When C3H9IGe [P2_1/m, No. 11] is calculated with HSE12, the computed electronic band gap is 5.49 eV. We ran r²SCAN+rVV10 on P2_1 ditellurium pentoxide (001) on a P-6m2 indium monoselenide (0001) substrate and found that its ideal work of separation is 0.21 J m-2 and its minimum atom–atom distance between film and substrate is 3.05 Å. When TaNiN2 [C2/m, No. 12] is calculated with r2SCAN (remark: the magnetic order is undecided), the magnetic moment per atom is 0.00 μ_B/atom. When Sn5Ni6Ca3 [Immm, No. 71] is calculated with r2SCAN (remark: metallic, and in good metals electrons carry most of the heat), the ratio of bulk to shear moduli (K/G) is 2.08, the speed of sound (longitudinal) is 4.45 km s⁻¹, the transverse acoustic velocity is 2.41 km s⁻¹, the Debye velocity is 2.68 km s⁻¹, the Θ_D is 301 K and the glass limit of κ_lat is 0.73 W/mK. We ran r2SCAN on AlZn11Hf [C2/m, No. 12] and found that its C44 is 80.8 GPa, its C55 is 70.1 GPa, its C66 is 67.1 GPa, its C15 is 1.1 GPa, its C25 is -1.5 GPa and its C35 is -1.0 GPa. We ran r2SCAN on RbK3Se2O8 [P-3m1, No. 164] and found that its valence-band separation E_v1 − E_v2 is 0.00 eV. We ran r²SCAN+U on MnCu2SbO4 [P-3m1, No. 164] and found that its ρλ figure of merit along the worst transport axis is 253 ×10⁻¹⁶ Ω m² and its charge-current spin polarization P_j is 97 %. When ZnPtTi [Cmcm, No. 63] is calculated with r2SCAN, the G-modulus is 53.7 GPa, the tensile modulus is 146 GPa, the Poisson's ratio (μ) is 0.36, the density is 11.1 g cm⁻³, the bulk modulus −V(∂P/∂V) is 171 GPa and the elastic anisotropy (universal index) is 1.6. We ran r2SCAN on lenaite (FeAgS2) and found that its formation energy relative to the convex hull is 0.0 meV atom⁻¹, its energy of cohesion is 3.80 eV atom⁻¹ and its density is 4.55 g cm⁻³. Measurements on FeAgS2 (I-42d) find a density of 4.53 g/cm³ (chalcopyrite). When PSe [P2_1/c, No. 14] is calculated with r²SCAN+rVV10 shifted to the HSE06 gap, the direct absorption onset at α = 1 μm⁻¹ is 3.01 eV, the computed energy difference ΔE (absorption onset minus band gap) is 0.10 eV, the direct absorption onset at α = 10 μm⁻¹ is 3.19 eV, the direct-transition absorption coefficient α(589 nm) is 0.00 per μm and the ideal solar conversion efficiency of a 0.5 micron thick PV cell without phonon-assisted absorption is 4.5 %. We ran r²SCAN+rVV10 shifted to the HSE06 gap on SbSe6IF6 [P2/c] and found that its long-wavelength limit of the optical refractive index n_∞ is 2.32, its optical permittivity ε_opt is 5.39, its n(589 nm) is 2.69, its birefringence Δn at long wavelengths is 0.345, its 589 nm birefringence is 0.831 and its direct absorption onset at α = 1 μm⁻¹ is 2.33 eV. When C12H12S4 [P2_1/c, No. 14] (at 8 GPa) is calculated with LDA (remark: doubtful: the cell isn't fully relaxed), the harmonic mean of the directional hole effective masses is 0.459 m_e. When ZnSrSbH [P4/nmm, No. 129] is calculated with r2SCAN, the volume is 21.5 Å³ per atom. When hole transport in CuYCaSe2S [Cmcm, No. 63] is calculated with r²SCAN + spin-orbit coupling, the (S²σ/τ)_max at T = 300 K is 7.0 ×10¹⁰ W/(m K² s), the (S²σ/τ)_max at T = 600 K is 22 ×10¹⁰ W/(m K² s) and the (S²σ/τ)_max at T = 900 K is 37 ×10¹⁰ W/(m K² s). When an oxygen vacancy paired with a strontium-on-lanthanum substitution in rhombohedral AlLaO3 is calculated with HSE06 (remark: a level of Sr_La–v_O may be missing), the association energy for neutral defects (energy released on pairing) is 3.87 eV. We ran r2SCAN on Bi4O7 [P-1, No. 2] and found that its electron effective mass is 1.27 m_e. We ran r²SCAN+rVV10 on Pm-3m Ba3SnO(100) on a Pnma antimony selenide (100) substrate and found that its minimum atom–atom distance between film and substrate is 3.12 Å and its interface dipole (ID) is -1.57 eV. We ran r2SCAN on ZnSr2SbS5 [Cmc2_1, No. 36] and found that its free-carrier plasma frequency is 1.83 eV, its root-mean-square Fermi velocity is 2.90 ×10⁵ m/s, its ρ_0 × λ is 45.4 ×10⁻¹⁶ Ω m², its minimum plasma frequency is 1.64 eV, its highest plasma frequency ω_p in any direction is 1.95 eV and its electrical resistivity times electron mean free path (ρ·λ) for transport along the best axis is 38.1 ×10⁻¹⁶ Ω m². We ran r²SCAN shifted to the HSE06 gap on Ga2BiSbO8 [Cmmm, No. 65] and found that its computed energy difference ΔE (absorption onset minus band gap) is 0.67 eV, its direct absorption onset at α = 10 μm⁻¹ is 3.52 eV, its direct-transition absorption coefficient α(589 nm) is 0.073 per μm and its ideal solar conversion efficiency of a 0.5 micron thick PV cell without phonon-assisted absorption is 11.0 %. We ran r²SCAN+rVV10 on Rb2CdU2Se6 [C2/m] and found that its enthalpy of formation is -1.39 eV atom⁻¹. We ran r2SCAN on Ga2Sc [Cmmm, No. 65] (remark: metallic, and in good metals electrons carry most of the heat) and found that its κ_e (Wiedemann–Franz, 300 K) is 34 W/mK, its ratio of bulk to shear moduli (K/G) is 1.36, its speed of sound (longitudinal) is 5.29 km s⁻¹, its transverse acoustic velocity is 3.22 km s⁻¹, its Debye velocity is 3.56 km s⁻¹, its Θ_D is 407 K and its glass limit of κ_lat is 0.96 W/mK. We ran MACE-MPA-0+D3(BJ) (machine-learned potential) on the (001) surface of CdGa2GeO6 [C2/c] (7.9 Å film) and found that its surface energy per unit area is 1.29 J m-2. When RbCsSe [F-43m, No. 216] is calculated with MS1 (remark: doubtful), the harmonic mean of the directional hole effective masses is 2.567 m_e. When Ir2Hf2Ca [I4/mmm, No. 139] is calculated with rSCAN, the enthalpy of formation is -0.87 eV atom⁻¹.